Sr2Mg2Ag4AlIn3 [Cm] was studied in HSE06, where its cell volume V equals 592.8 Å³ and its number of formula units Z equals 2.
CsKCu2Cd2S4 [Cmm2] was studied in PBEsol, where its cell volume equals 499.2 Å³ and its number of formula units Z equals 2.
ZrAgGa [C2/m] was studied in r²SCAN+D3(BJ)-ATM, where its unit cell volume equals 218.7 Å³, its number of atoms in the cell equals 12 and its volume per atom equals 18.23 Å³.
Within revPBE, C14 TiCr2 [P63/mmc] is found to have a volume of the unit cell (Z = 4) of 164.2 Å³.
Cs2NaIrCl6 [Fm-3m] was studied in r²SCAN, where its volume of the conventional unit cell equals 1097 Å³ and its number of formula units Z equals 4.
Within r²SCAN+SOC, La4Au3Ga [Pmm2] is found to have a volume of the conventional unit cell of 221.8 Å³ and a number of atoms in the cell of 8.
Within PBE, Ba2Sn2Se3Te3 [P-6m2] is found to have a unit-cell volume of 333.9 Å³ and a number of formula units Z of 1.
CoCuAl [P3m1] was studied in MACE-MPA-0 (machine-learned potential), where its conventional cell volume (Z = 1) equals 36.54 Å³.
Ba3CaRu2S9 [P-3m1] was studied in PBEsol, where its unit cell volume (15 atoms) equals 337.3 Å³.
Within r²SCAN, TiZn3Ga2 [P4/nmm] is found to have a unit cell volume of 177.0 Å³, a number of atoms in the cell of 12 and a volume per atom of 14.75 Å³.
Within HSE06, Ag2SnS2Te [Cmc21] is found to have a unit-cell volume of 662.1 Å³ and a number of formula units Z of 4.
Within optB86b-vdW, Ge3Si [P3m1] is found to have a volume of the unit cell of 91.43 Å³ and a number of formula units Z of 1.
InGaAl2P4 [P-4m2] was studied in GFN1-xTB (tight binding), where its conventional cell volume (8 atoms) equals 181.8 Å³.
Within HSE06+D3(BJ), HfS2 [C2/m] is found to have a unit cell volume of 257.8 Å³ and a number of atoms in the cell of 12.
Ca3IrO6 [R-3] was studied in r²SCAN, where its unit-cell volume (hexagonal axes, Z = 6) equals 828.6 Å³.
Cs2SrPbCl6 [P4/mmm] was studied in PET-OMAD-S (machine-learned potential), where its volume of the unit cell (10 atoms) equals 354.5 Å³.